Computed values

r2SCAN+rVV10 gives the rubidium thallium bromide RbTl₂Br₃ (Immm, no. 71) a convex hull distance ΔE_hull of 25 meV/atom, a cohesive energy of the solid of 2.94 eV/atom, a crystal density of 5.45 g/cm^3 and a formation enthalpy with spin-orbit coupling of -1.215 eV/atom.

r2SCAN+rVV10 predicts that the thallium indium chloride Tl₃InCl₆ (P4₂/m, no. 84) has a convex hull distance ΔE_hull of 0.0 meV/atom, a cohesive energy of the solid of 3.12 eV/atom, a crystal density of 5.71 g/cm^3 and a formation enthalpy with spin-orbit coupling of -1.301 eV/atom.

r2SCAN+rVV10 predicts that Ag₂TeSe₂S (Cc, no. 9) has a convex hull distance ΔE_hull of 15 meV/atom, a cohesive energy of the solid of 2.95 eV/atom, a crystal density of 6.43 g/cm^3 and a formation enthalpy with spin-orbit coupling of -0.061 eV/atom.

r²SCAN gives the sodium palladium selenide Na₂PdSe₂ (Cmc2₁, no. 36) a convex hull distance ΔE_hull of 0.0 meV/atom, a cohesive energy of the solid of 3.21 eV/atom and a crystal density of 4.58 g/cm^3.